First-principles data

[r²SCAN] Y₂InSi₂ (Pbam): electrons per atom (filled shells, Si 3p) = 2.9, band centre from the Fermi level (filled shells, Si 3p) = -3.48 eV
[r²SCAN] Rb2Au3 (Immm): electrons per atom (filled shells, Rb 4p) = 6.0, band centre from the Fermi level (filled shells, Rb 4p) = -12.52 eV, electrons per atom (filled shells, Au 5d) = 9.8, band centre from the Fermi level (filled shells, Au 5d) = -4.03 eV
[r2SCAN+rVV10] YMgInTe₃ (Cmcm): electrons per atom (filled shells, Te 5p) = 4.7, band centre from the valence band top (filled shells, Te 5p) = -2.23 eV
[r2SCAN+rVV10] Rb₂CuTe₂ (C2/m): electrons per atom (filled shells, Rb 4p) = 6.0, band centre from the Fermi level (filled shells, Rb 4p) = -11.44 eV, electrons per atom (filled shells, Cu 3d) = 9.8, band centre from the Fermi level (filled shells, Cu 3d) = -2.51 eV, electrons per atom (filled shells, Te 5s) = 1.8, band centre from the Fermi level (filled shells, Te 5s) = -10.44 eV
[r²SCAN] BaZr(IO₃)₆ (P1̄): electrons per atom (filled shells, O 2p) = 4.9, band centre from the valence band top (filled shells, O 2p) = -2.11 eV
[r²SCAN] Mn₂Pd₆Cu (P4₂/mnm): electrons per atom (filled shells, Mn 3d) = 5.4, band centre from the Fermi level (filled shells, Mn 3d) = -2.99 eV, electrons per atom (filled shells, Pd 4d) = 9.4, band centre from the Fermi level (filled shells, Pd 4d) = -2.65 eV, electrons per atom (filled shells, Cu 3d) = 9.8, band centre from the Fermi level (filled shells, Cu 3d) = -2.29 eV
[r²SCAN] Sr₈PtAg₂ (C2/m): electrons per atom (filled shells, Pt 5d) = 9.6, band centre from the Fermi level (filled shells, Pt 5d) = -3.18 eV, electrons per atom (filled shells, Ag 4d) = 9.9, band centre from the Fermi level (filled shells, Ag 4d) = -5.09 eV
[r2SCAN+rVV10] C₁₅H₁₄F₂N₂Si (P1̄): electrons per atom (filled shells, C 2p) = 2.9, band centre from the valence band top (filled shells, C 2p) = -4.28 eV, electrons per atom (filled shells, F 2p) = 5.6, band centre from the valence band top (filled shells, F 2p) = -4.68 eV
[r2SCAN+U] Ba₂Cu₂P₂Te₂O₁₃ (C2/c): electrons per atom (filled shells, Ba 5p) = 6.0, band centre from the valence band top (filled shells, Ba 5p) = -10.42 eV, electrons per atom (filled shells, Cu 3d) = 9.2, band centre from the valence band top (filled shells, Cu 3d) = -3.29 eV, electrons per atom (filled shells, P 3p) = 1.1, band centre from the valence band top (filled shells, P 3p) = -5.03 eV
[r2SCAN+rVV10] Ba₃AlSb₃ (Cmce): electrons per atom (filled shells, Ba 5p) = 6.0, band centre from the valence band top (filled shells, Ba 5p) = -13.47 eV, electrons per atom (filled shells, Al 3p) = 2.1, electrons per atom (filled shells, Sb 5s) = 1.7, band centre from the valence band top (filled shells, Sb 5s) = -8.34 eV, electrons per atom (filled shells, Sb 5p) = 4.5
[r2SCAN+rVV10] Sr₆In₂ON (Fm3̄m): electrons per atom (filled shells, N 2p) = 4.9, band centre from the valence band top (filled shells, N 2p) = -1.40 eV
[r2SCAN+U] Fe3Cr2V(PO4)6 (P1): electrons per atom (filled shells, Fe 3d) = 5.6, band centre from the valence band top (filled shells, Fe 3d) = -7.11 eV, electrons per atom (filled shells, Cr 3d) = 4.0, band centre from the valence band top (filled shells, Cr 3d) = -4.01 eV, electrons per atom (filled shells, V 3d) = 3.1, band centre from the valence band top (filled shells, V 3d) = -2.38 eV
[r²SCAN] La4NiSn8 (Pmm2): electrons per atom (filled shells, Sn 5s) = 1.4, band centre from the Fermi level (filled shells, Sn 5s) = -7.02 eV, electrons per atom (filled shells, Sn 5p) = 2.6, band centre from the Fermi level (filled shells, Sn 5p) = -2.11 eV
[r2SCAN+rVV10] CuGa6Sb7Te8Cl24 (P-1): electrons per atom (filled shells, Cu 3d) = 9.8, band centre from the valence band top (filled shells, Cu 3d) = -0.47 eV, electrons per atom (filled shells, Ga 4s) = 0.9, band centre from the valence band top (filled shells, Ga 4s) = -9.46 eV, electrons per atom (filled shells, Ga 4p) = 1.5, electrons per atom (filled shells, Sb 5s) = 1.9
[r²SCAN] Ba₂SrNp₃N₈ (R3m): electrons per atom (filled shells, N 2p) = 3.9, band centre from the valence band top (filled shells, N 2p) = -1.98 eV
[r²SCAN] Sc5Pd4In (P4/mmm): electrons per atom (filled shells, In 5p) = 2.5, band centre from the Fermi level (filled shells, In 5p) = -2.56 eV